crystal  space group  method  result
tetragonal Bi2LuO4Cl  P4/mmm  DFT (r2SCAN)  Vzz(Cl) 1.02 ×10²¹ V/m²; electric field gradient asymmetry η at the chlorine nucleus 0.00; absolute value of the nuclear quadrupole coupling constant of chlorine 2.01 MHz; highest ν_NQR(Cl) 1.01 MHz
orthorhombic CuPrGe2  Cmcm  DFT (r2SCAN)  Vzz(Cu) -0.31 ×10²¹ V/m²; electric field gradient asymmetry η at the copper nucleus 0.94; absolute value of the nuclear quadrupole coupling constant of copper 1.62 MHz; highest ν_NQR(Cu) 0.923 MHz